Calculated properties

With PBEsol, we obtain for rutile SnO2 (P42/mnm) (+0.5% uniaxial strain along [001]) an average lateral strain of -0.182 %.
Calculations on trigonal carborundum (SiC) (P3m1) (+1% axial strain in the [1-100] direction) with PBEsol yield an average lateral strain of -0.137 %.
Calculations on SnSi3 (R3m) (+1.5% uniaxial strain along [11-20]) with PBEsol yield an average lateral strain of -0.364 %.
With PBEsol, we obtain for tetragonal AlB<sub>2</sub>P<sub>2</sub>As (I-4m2) (+0.5% axial strain in the [001] direction) an average lateral strain of -0.128 %.